First-principles data

## SmMo₂Fe₁₀ [Immm]
DFT-PBE results
cell volume (Z = 2): 348.4 Å³

## Na₂SbNbO₆ [R3̄]
r2SCAN+rVV10 results
cell volume (hexagonal axes, 30 atoms): 350.4 Å³

## La4S4TeSe [C2/m]
SG4 results
cell volume: 667.2 Å³
number of atoms in the cell: 20

## Pb₂Sc₅Hf₂N₆ [P6₃/mmc]
r2SCAN+rVV10 results
cell volume: 430.5 Å³
number of atoms in the cell: 30